Calculated properties

1. Pt3PdSr4 [Pmm2]: r²SCAN bulk modulus K 52 GPa
2. Mg5La4Ca [P4/mmm]: r²SCAN bulk modulus K 32 GPa
3. Fe5IrB2 [Amm2]: r²SCAN bulk modulus K 217 GPa
4. SrZnOS [P63mc]: r²SCAN bulk modulus K 70 GPa
5. MnVLaP2 [I-4m2]: r²SCAN (remark: doubtful) bulk modulus K 88 GPa
6. Mn2CoAl2B2 [Cmmm]: r²SCAN bulk modulus K 147 GPa
7. Y4RhSn8 [Pmm2]: r²SCAN bulk modulus K 68 GPa
8. ScZr2NiCu2Al3 [Amm2]: r²SCAN bulk modulus K 127 GPa